Computed values

| crystal | space group | method | result |
|---|---|---|---|
| Hf₂TaNi | P4/mmm | r2SCAN meta-GGA | average atomic basin volume of hafnium from Bader analysis 15.4 Å³; average atomic basin volume of tantalum from Bader analysis 23.2 Å³; average atomic basin volume of nickel from Bader analysis 17.6 Å³ |
| Sr2CaAu | Pnma | r2SCAN meta-GGA | average atomic basin volume of strontium from Bader analysis 28.3 Å³; average atomic basin volume of calcium from Bader analysis 34.9 Å³; average atomic basin volume of gold from Bader analysis 62.2 Å³ |
| YGa₄ | P2₁/m | r2SCAN meta-GGA | average atomic basin volume of yttrium from Bader analysis 17.0 Å³; average atomic basin volume of gallium from Bader analysis 20.3 Å³ |
| Ti₅NbIn₂ | I4/mmm | r2SCAN meta-GGA | average atomic basin volume of titanium from Bader analysis 14.1 Å³; average atomic basin volume of niobium from Bader analysis 24.8 Å³; average atomic basin volume of indium from Bader analysis 25.7 Å³ |
| Ca₂YPt₄Ga₃ | P4̄m2 | r2SCAN meta-GGA | average atomic basin volume of calcium from Bader analysis 14.0 Å³; average atomic basin volume of yttrium from Bader analysis 14.9 Å³; average atomic basin volume of platinum from Bader analysis 27.3 Å³; average atomic basin volume of gallium from Bader analysis 16.3 Å³ |
| MgPt₂Si₂ | C2/m | r2SCAN meta-GGA | average atomic basin volume of magnesium from Bader analysis 6.4 Å³; average atomic basin volume of platinum from Bader analysis 24.6 Å³; average atomic basin volume of silicon from Bader analysis 13.4 Å³ |
| AgAl4Te7 | Pmn21 | r²SCAN+rVV10 | average atomic basin volume of silver from Bader analysis 29.9 Å³; average atomic basin volume of aluminum from Bader analysis 8.7 Å³; average atomic basin volume of tellurium from Bader analysis 47.8 Å³ |
| InRhIrO6 | P-31c | r2SCAN meta-GGA | average atomic basin volume of indium from Bader analysis 12.0 Å³; average atomic basin volume of rhodium from Bader analysis 10.9 Å³; average atomic basin volume of iridium from Bader analysis 11.0 Å³; average atomic basin volume of oxygen from Bader analysis 11.7 Å³ |
| Tl₂USnSe₄ | P2/m | r²SCAN+rVV10 | average atomic basin volume of thallium from Bader analysis 31.2 Å³; average atomic basin volume of uranium from Bader analysis 21.4 Å³; average atomic basin volume of tin from Bader analysis 23.5 Å³; average atomic basin volume of selenium from Bader analysis 32.3 Å³ |
| Ba₄Bi₂O₉ | P1̄ | r2SCAN meta-GGA | average atomic basin volume of barium from Bader analysis 24.3 Å³; average atomic basin volume of bismuth from Bader analysis 13.0 Å³; average atomic basin volume of oxygen from Bader analysis 15.5 Å³ |
| Hf₄CS₅ | C2/m | r2SCAN meta-GGA | average atomic basin volume of hafnium from Bader analysis 12.2 Å³; average atomic basin volume of carbon from Bader analysis 15.7 Å³; average atomic basin volume of sulfur from Bader analysis 24.7 Å³ |
| Sc₂MnSnC | P4/mmm | r2SCAN meta-GGA | average atomic basin volume of scandium from Bader analysis 11.0 Å³; average atomic basin volume of manganese from Bader analysis 14.4 Å³; average atomic basin volume of tin from Bader analysis 33.7 Å³; average atomic basin volume of carbon from Bader analysis 15.3 Å³ |
| Ca₅MgN | Immm | r²SCAN+rVV10 | average atomic basin volume of calcium from Bader analysis 21.8 Å³; average atomic basin volume of magnesium from Bader analysis 86.0 Å³; average atomic basin volume of nitrogen from Bader analysis 21.9 Å³ |
| GdCo₃B₂ | P6/mmm | r2SCAN meta-GGA | average atomic basin volume of gadolinium from Bader analysis 14.7 Å³; average atomic basin volume of cobalt from Bader analysis 11.2 Å³; average atomic basin volume of boron from Bader analysis 8.5 Å³ |
| SrCoAl2 | Cmcm | r2SCAN meta-GGA | average atomic basin volume of strontium from Bader analysis 20.5 Å³; average atomic basin volume of cobalt from Bader analysis 29.6 Å³; average atomic basin volume of aluminum from Bader analysis 16.8 Å³ |
| Ba₇Sn₃N₂ | Cmmm | r2SCAN meta-GGA | average atomic basin volume of barium from Bader analysis 29.8 Å³; average atomic basin volume of tin from Bader analysis 53.3 Å³; average atomic basin volume of nitrogen from Bader analysis 19.7 Å³ |
| Cs2S | P63/mmc | r²SCAN+rVV10 | average atomic basin volume of cesium from Bader analysis 35.0 Å³; average atomic basin volume of sulfur from Bader analysis 40.7 Å³ |
| Ca₂IrCu₃Ge₄ | P4̄m2 | r2SCAN meta-GGA | average atomic basin volume of calcium from Bader analysis 13.4 Å³; average atomic basin volume of iridium from Bader analysis 23.4 Å³; average atomic basin volume of copper from Bader analysis 15.4 Å³; average atomic basin volume of germanium from Bader analysis 19.4 Å³ |
| LiCaUS₄ | Imma | r²SCAN+rVV10 | average atomic basin volume of lithium from Bader analysis 4.2 Å³; average atomic basin volume of calcium from Bader analysis 13.1 Å³; average atomic basin volume of uranium from Bader analysis 18.5 Å³; average atomic basin volume of sulfur from Bader analysis 34.4 Å³ |
| NH4TiOF3 | Pma2 | r²SCAN+rVV10 | average atomic basin volume of nitrogen from Bader analysis 14.4 Å³; average atomic basin volume of hydrogen from Bader analysis 2.5 Å³; average atomic basin volume of titanium from Bader analysis 6.6 Å³; average atomic basin volume of oxygen from Bader analysis 14.1 Å³; average atomic basin volume of fluorine from Bader analysis 14.3 Å³ |
| Th2RuSe | R-3m | r²SCAN+rVV10 | average atomic basin volume of thorium from Bader analysis 23.7 Å³; average atomic basin volume of ruthenium from Bader analysis 27.0 Å³; average atomic basin volume of selenium from Bader analysis 30.9 Å³ |
| EuNi₂As₂ | I4/mmm | r2SCAN meta-GGA | average atomic basin volume of europium from Bader analysis 18.4 Å³; average atomic basin volume of nickel from Bader analysis 12.9 Å³; average atomic basin volume of arsenic from Bader analysis 19.9 Å³ |
| Ca₃Pt₂In | Immm | r2SCAN meta-GGA | average atomic basin volume of calcium from Bader analysis 14.4 Å³; average atomic basin volume of platinum from Bader analysis 37.8 Å³; average atomic basin volume of indium from Bader analysis 27.6 Å³ |
| FrBaPS4 | Pnma | r²SCAN+rVV10 | average atomic basin volume of francium from Bader analysis 40.0 Å³; average atomic basin volume of barium from Bader analysis 26.8 Å³; average atomic basin volume of phosphorus from Bader analysis 9.8 Å³; average atomic basin volume of sulfur from Bader analysis 31.2 Å³ |